Simulation summary

Hg2TeS [I-42d, #122]
functional: r2SCAN+rVV10
bulk modulus: 51 GPa